Q: What does DFT-LDA give for monoclinic BaMgH₂O₂At₂ (#8)?
A: The cell volume V (Z = 2) is 355.3 Å³.